Compound, Symmetry, Case, Theory, Result, observed
Ti2O3, P-1, -, r2SCAN+U, density 4.40 g cm⁻³, "Ti2O3 (corundum type, R-3c): density 4486 kg/m³"
Al2Ir2Mn2TiHf, P-4m2, -, r²SCAN, avg. Bader charge (Hf) 1.52 e; avg. Bader charge (Ti) 1.38 e; avg. Bader charge (Mn) 0.11 e; avg. Bader charge (Ir) -3.07 e; avg. Bader charge (Al) 1.51 e, -
KSrRhH6, F-43m, +1% biaxial strain in the (110) plane, RS-DDH, calculated energy gap 5.40 eV, -
MoxW1−xS2 (x = 0.25)/WS2 van der Waals heterostructure, -, -, r2SCAN+rVV10, E_bind 17.97 meV/Å²; interface spacing 3.413 Å; interfacial dipole 0.014 eV, -
PtNi4Co3(101), P4/mmm, -, LDA, work function Φ 5.11 eV, -
ordered CdSe0.25S0.75, Pmn21, Ag_Cd, "r2SCAN+rVV10, against HSE06's band edges", "acceptor level position above E_v 0.83 eV; trap depth of the deepest defect level, relative to the nearest band edge 0.83 eV", -
SnMgNa2Te4, I222, -, r2SCAN+rVV10, density 4.73 g cm⁻³; cohesive energy per atom 2.96 eV atom⁻¹, -
ZnAu6Sb, C2/m, -, r²SCAN, bare Drude plasma energy 6.10 eV; smallest principal Drude plasma energy ħω_p 5.70 eV; LSPR quality factor −ε′/ε″ (λ = 633 nm) 0.82; total solar absorptance of an opaque surface 28 %; visible light transmission (VLT) through a 10 nm film 24 %; hyperbolic spectral bandwidth Δ(ħω) 0.00 eV, -
Ag7Ir, Fm-3m, +3% (001) biaxial strain, r2SCAN+SOC, mean atomic volume 16.9 A^3/atom, -
Co2TaZr, Amm2, -, r²SCAN, plasma energy ħω_p 3.92 eV; RMS Fermi velocity 3.44 ×10⁵ m/s; λ × ρ_0 12.2 ×10⁻¹⁶ Ω m²; minimum plasma frequency 3.26 eV; plasma frequency along the direction where it is highest 4.49 eV; ρλ product along the best axis 9.89 ×10⁻¹⁶ Ω m², -
RbNpS2, P63/mmc, -, r2SCAN+rVV10, average Bader volume of Rb 27.9 Å3; average Bader volume of Np 21.4 Å3; average Bader volume of S 32.5 Å3, -
C16H16ClN3O4, P-1, -, r2SCAN+rVV10, V_zz(Cl) 33.9 ×10²¹ V/m²; Cl quadrupolar asymmetry parameter η_Q 0.03; Cl quadrupolar coupling constant C_Q (absolute value) 67.0 MHz; highest Cl NQR frequency 33.5 MHz, -